First-principles data

Compound & Space group & Case & Method & Remark & Result \\
\hline
Pd$_3$IrTe$_6$ & Cm, monoclinic & - & MACE-MPA-0 (machine-learned potential) & - & heat of formation -0.27 eV atom⁻¹ \\
RuTaO$_4$ & P2/c, monoclinic & - & MN15-L & - & total magnetic moment per atom 0.17 μ_B/atom \\
CuIn$_{0.5}$Rh$_{0.5}$O$_2$ & R-3m, rhombohedral & random solid solution & DFT-HSE06 & - & theoretical energy band gap 2.47 eV \\
(01-12) Y$_2$Cu$_3$Zn$_8$Al$_6$ surface & R-3m, rhombohedral & - & DFT-r2SCAN & - & surface energy per unit area 1.33 J/m^2 \\
K6EuBr8 & Fm-3m & - & r2SCAN + SOC & - & total spin magnetisation (μ₀M_spin) 0.15 T \\
GaAl$_2$N$_3$ & Cc, monoclinic & Fe$_{Ga}$, optimal growth conditions for forming the defect & r2SCAN with HSE06 band edges & - & formation energy in the +3 charge state with the Fermi level at the valence band maximum 0.29 eV; formation energy in the +2 charge state with the Fermi level at the valence band maximum 0.20 eV; formation energy in the +1 charge state with the Fermi level at the valence band maximum 0.53 eV; formation energy in the 0 charge state with the Fermi level at the valence band maximum 1.42 eV; formation energy in the -1 charge state with the Fermi level at the valence band maximum 5.03 eV; formation energy in the -2 charge state with the Fermi level at the valence band maximum 10.36 eV \\
NpI3 & Cmcm & - & r2SCAN+rVV10 & - & square root of the per-axis mean-square displacement (MSD) of Np at 298 K 0.116 Å; square root of the per-axis mean-square displacement (MSD) of I at 298 K 0.124 Å \\
RbMnUSe$_3$ & Cmcm, orthorhombic & - & r2SCAN+rVV10 & - & mean Rb Bader volume 28.2 Å^3; mean Mn Bader volume 14.5 Å^3; mean U Bader volume 21.6 Å^3; mean Se Bader volume 36.6 Å^3 \\
LaRhIn$_2$ & Cmcm, orthorhombic & - & DFT-r2SCAN & - & number of electrons in occupied 5s states per In atom 1.1; occupied In 5s band center relative to the Fermi level -6.15 eV; number of electrons in occupied 5p states per In atom 2.0; occupied In 5p band center relative to the Fermi level -2.81 eV \\
zinc blende ZnO & - & Cr$_{Zn}$, optimal growth conditions for forming the defect & r2SCAN with HSE06 band edges & further charges may be stable & ΔH$_f$ (E$_F$ = E$_{VBM}$ + E$_g$/2) -0.02 eV \\
Mg$_4$Ni$_5$Sn$_6$ & R3m, rhombohedral & - & DFT-r2SCAN & metallic, and in good metals electrons carry most of the heat & B/G 2.05; longitudinal sound velocity 4.75 km s⁻¹; v$_t$ 2.58 km s⁻¹; average sound velocity 2.88 km s⁻¹; Debye temperature T$_D$ 323 K; κ$_L$,min 0.78 W/(m·K) \\
infinite-layer SrFeO2 & P4/mmm & - & GW (G₀W₀@r2SCAN) & - & theoretical direct band gap 1.29 eV; theoretical band-gap energy (incl. SOC) 0.97 eV; QP weight at the VBM 0.64; QP weight at the CBM 0.77 \\